Computed values

We ran r2SCAN+rVV10 on Hf$_{2}$TiS$_{6}$ (space group C2/m, #12) and found that its bandgap pressure coefficient α$_{P}$ is -133 meV/GPa, its calculated dE_g/d ln V is 4.05 eV, its calculated volume deformation potential of the minimum direct band gap is 4.07 eV and its bulk modulus is 30.5 GPa.